DFT (PBEsol) gives Ta2Al3Sn (space group Fmmm, #69) a volume of the conventional unit cell of 513.8 Å³ and a number of formula units Z of 4.
r2SCAN meta-GGA predicts that K2MnF4 (space group I4/mmm, #139) has a volume of the conventional unit cell (14 atoms) of 228.1 Å³.
PET-OMat-S (machine-learned potential) predicts that Fe2Co5Ni2Si (space group P4/mmm, #123) has a volume of the conventional unit cell (Z = 1) of 109.9 Å³ and a volume per atom of 10.99 Å³.
WC gives NaAgCl2 (space group P4/mmm, #123) a volume of the conventional unit cell of 83.08 Å³, a number of formula units Z of 1 and a volume per atom of 20.77 Å³.
r2SCAN meta-GGA predicts that Mn6CoPt (space group P4/mmm, #123) has a volume of the conventional unit cell (Z = 1) of 107.7 Å³.
DFT-LDA predicts that Ir2CuAl (space group Fm-3m, #225) has a volume of the conventional unit cell of 206.1 Å³, a number of atoms in the cell of 16 and a volume per atom of 12.88 Å³.
r2SCAN meta-GGA gives ZrBeP (space group P63/mmc, #194) a volume of the conventional unit cell (Z = 2) of 82.26 Å³.
r2SCAN+D3(BJ) gives InAlSe3 (space group C2/m) a volume of the conventional unit cell (Z = 4) of 531.0 Å³.